DFT results

With HSE06, we obtain for the (001) K2NiF4-type Ca2GeO4 surface (O-terminated, with Ca beneath, from the bulk band edges) a surface ionization potential of 5.3 eV.

Calculations on the (110) half-Heusler ErPtSb surface (ErPtSb-terminated, with ErPtSb beneath, from the bulk band edges) with HSE06 (remark: 4f levels left out) yield a CBM depth below vacuum of 3.1 eV.

Calculations on the Mo-Co-Rh compound MoCoRh2 (space group Cmcm, No. 63) with r²SCAN yield a modulus of elasticity in shear of 122 GPa, a modulus of elasticity in tension of 316 GPa, a Poisson ratio of 0.30, a calculated density of 11.2 g/cm³, a bulk modulus of 259 GPa and a universal anisotropy of 0.22.

With r²SCAN, we obtain for tantalum zinc aluminum silicide (Ta2Zn3Al14Si) (space group R-3m, No. 166) a bandwidth of hyperbolic dispersion of 0.00 eV, a CIELAB chroma of 1, a lightness L* of 90, a CIE a* of 0.00, a color coordinate b* of 1 and a minimum principal-axis plasma energy ħω_p,min of 4.14 eV.

Calculations on P42/nmc ZrO2(100) on P2/c InTaO4(110) with r2SCAN+rVV10 yield an interfacial work of separation of 3.24 J m⁻², a smallest cross-interface atomic separation of 1.99 Å and an interface dipole potential step ΔV of -0.91 eV.

Calculations on TiTaTe4 (space group P-3m1) with r2SCAN+rVV10 yield a ρλ figure of merit of 20.6 10⁻¹⁶ Ω m², a best-axis resistivity scaling figure of merit ρ_0 × λ of 14.8 10⁻¹⁶ Ω m², a ρλ along the worst axis of 95.9 10⁻¹⁶ Ω m² and a transport spin polarization (negative if minority spins dominate) of 0.00 %.

With r²SCAN, we obtain for Li2CdGeS4 (space group Pmn21) a maximum directional lattice thermal conductivity at 300 K from the Boltzmann transport equation with r2SCAN of 6.31 W/(m·K).

With r²SCAN, we obtain for Cs2GeF2Cl4 (space group I4/mmm, No. 139) (at 3 GPa) a minimum optical phonon frequency ω_min at the Γ point (imaginary modes negative) of 11.07 1/cm, a mean high-frequency relative permittivity of 2.744, a direction-averaged n(0) of 1.656 and an extraordinary minus ordinary refractive index of -0.067.